Simulation summary

InGa2N3 (Cmc21, No. 36)
functional: r2SCAN meta-GGA
powder d_eff: 1.66 pm/V
d_max for E(2ω) ∥ E(ω): 2.92 pm/V
Miller's rule coefficient Δ: 0.012 pm/V

AlAs, tellurium–oxygen complex (Te_As–O_As)
functional: r2SCAN meta-GGA
remark: the host may rearrange around O_As–Te_As(0)
(2+/0) CTL above the VBM: 0.69 eV

delta-PtBi2
functional: r2SCAN+rVV10
absorption cross section per particle volume (C_abs/V) for a small sphere immersed in water, 400 to 700 nm: 11 μm²/μm³
absorption cross section per particle volume (C_abs/V) for a small sphere immersed in water, 700 to 1350 nm: 4.2 μm²/μm³

Ni3RuSb3 (Cc, No. 9)
functional: r2SCAN+rVV10
E_form: -0.17 eV atom⁻¹

CaFe4(PO4)4 (P1, No. 1)
functional: r2SCAN+U
splitting between the top valence band and the next same-spin band: 1.59 eV
depth of the opposite-spin valence-band top below the VBM: 0.14 eV

ZnTe (P6422, No. 181)
functional: HSE06 + spin-orbit coupling
electrical conductivity per relaxation time σ/τ of the undoped material at 900 K: 0.0024 ×10¹⁸ per Ω m s

C8H20ClCrNO3 (C2, No. 5)
functional: r2SCAN+rVV10
density of states effective mass for electrons: 16 m_e
N_c at 300 K: 1.7e+21 cm⁻³
gap to the next-higher conduction band: 0.00 eV
density of states effective mass of holes: 27 m_e
effective density of states in the valence band at 300 K: 3.5e+21 cm⁻³
energy spacing of the two uppermost valence bands: 0.00 eV

Pt3In (I4/mmm, No. 139)
functional: r2SCAN meta-GGA
density of states at the Fermi level with spin-orbit coupling: 0.56 per eV per atom